Simulation summary

compound  symmetry  case  theory  remark  result
PdMoO4  P2/c  -  DFT (LDA)  -  electronic DOS in a window of about ±0.4 eV centered on the Fermi energy 0.460 states/eV per atom
Ta(111) (Im-3m)/Nb2AlC(0001) (P6_3/mmc) junction  -  -  r²SCAN+rVV10  -  work of interfacial separation 4.43 J/m^2; shortest distance across the interface 2.58 Å; contact potential Vc -0.912 eV
Mg3Ni3MnO8  R-3m  at 600 K  r²SCAN+U  -  lattice thermal conductivity κL in the a direction 5.8 W/(m·K); κL along b 5.8 W/(m·K); c-axis lattice thermal conductivity 7.1 W/(m·K)
P41212 SiO2(001) on Ibam Ba2ZnSb2(010)  -  -  r²SCAN+rVV10  -  shortest distance across the interface 2.52 Å
Sr2Ir3CuSb4  P-4m2  -  DFT-r2SCAN  -  principal component of the electric field gradient at the strontium site -1.71 ×10²¹ V/m²; Sr-site field-gradient asymmetry parameter 0.52; Sr NQCC (absolute value) 12.6 MHz; frequency of the uppermost Sr NQR line 2.06 MHz; principal component of the electric field gradient at the copper site 0.58 ×10²¹ V/m²; Cu-site field-gradient asymmetry parameter 0.00
La5As4N  I4  -  DFT-HSE06  -  calculated min. direct gap 0.55 eV; bandgap calculated with spin–orbit coupling (SOC) 0.14 eV; calculated minimum direct band gap with spin-orbit coupling 0.40 eV
NaGaTeSe  Cc  -  r²SCAN+rVV10  -  number of 4s electrons per gallium atom in filled states 1.1; occupied Ga 4s band center relative to the valence band maximum -6.83 eV; number of 4p electrons per gallium atom in filled states 1.8; number of 5s electrons per tellurium atom in filled states 1.7; occupied Te 5s band center relative to the valence band maximum -10.36 eV; number of 5p electrons per tellurium atom in filled states 4.6
La6SiAs2Te3  C2/m  -  r²SCAN+rVV10  -  occupied As 4s band center relative to the Fermi level -10.51 eV; number of 4p electrons per arsenic atom in filled states 3.8; occupied As 4p band center relative to the Fermi level -2.52 eV; number of 5s electrons per tellurium atom in filled states 1.6; occupied Te 5s band center relative to the Fermi level -11.82 eV; number of 5p electrons per tellurium atom in filled states 4.4
Na0.5Ag0.5SbO3/SrTiO3 interface, pseudomorphic on SrTiO3(001)  -  -  a dielectric-dependent hybrid + SOC  this method failed a lab check: barrier for electrons  conduction band discontinuity ΔEc (positive if higher in SrTiO3) 1.687 eV
Ba3Sr  Fm-3m  -  DFT-r2SCAN  -  total EPC strength λ 0.301; electron mean free path λ (300 K) 7.148 nm
C8H22Al2F2N2O8P2  P-1  -  r²SCAN+rVV10  -  elastic constant C44 4.9 GPa; elastic constant C55 3.6 GPa; elastic constant C66 16.2 GPa; elastic constant C14 3.1 GPa; elastic constant C15 1.7 GPa; elastic constant C16 -0.2 GPa
indium gallium zinc oxide  P2/m  F_O-W_In complex, ordered alloy structure  DFT-HSE06  shallow levels aren't counted  minimum stable charge 2 e
CaCuRhF6  P4_2nm  -  DFT-r2SCAN  -  electron band mass 3.70 m_0
C3H6N8  P-1  -  r²SCAN+rVV10  -  DOS effective mass md* of the conduction band 10 m_0; CB effective density of states at 300 K 8.3e+20 per cm³; ΔE to next CB 0.28 eV; hole effective mass mh* 3.8 m_0; valence-band density-of-states effective mass 8.7 m_0; effective density of states for holes at T = 300 K 6.5e+20 per cm³
CoNi2InSb  P3m1  -  PET-OMat-S (machine-learned potential)  without LO-TO splitting  ω_max(Γ) 284 cm-1
K2ZrTiO5  Cmc21  -  DFT-r2SCAN  -  electron band mass 7.00 m_0